Calculated properties

monoclinic C<sub>6</sub>H<sub>11</sub>F<sub>6</sub>N<sub>2</sub>P in P2<sub>1</sub>/c, #14 by r2SCAN+rVV10 → unit-cell volume 949.4 Å³, number of formula units Z 4
Sn2SbTe in R-3m by r2SCAN+rVV10 → unit-cell volume (hexagonal axes) 2968 Å³, number of formula units Z 24
alpha-bismuth orthoniobate by MACE-MPA-0+D3(BJ) (machine-learned potential) → unit-cell volume (Z = 4) 341.4 Å³
rhombohedral zinc germanium dinitride (ZnGeN<sub>2</sub>) in R3m, #160 by DFT-PBEsol → unit-cell volume (hexagonal axes, 12 atoms) 138.3 Å³, volume per atom 11.52 Å³
CABB double perovskite by rVV10 → unit-cell volume 1472 Å³, number of atoms in the cell 40
monoclinic Hf1 N6 Nb4 Ta1 in Pm, #6 by DFT-PBEsol (remark: doubtful: it relaxed to a cell whose proportions differ from the given one's by over 8%) → unit-cell volume (12 atoms) 127.0 Å³
trigonal Ca1 Ge1 H1 In1 in P3m1, #156 by SevenNet-0 (machine-learned potential) → unit-cell volume 81.38 Å³, number of atoms in the cell 4
tetragonal Fe1 Ge2 Mn1 Y1 in I-4m2, #119 by DFT (r2SCAN) → unit-cell volume (Z = 2) 172.9 Å³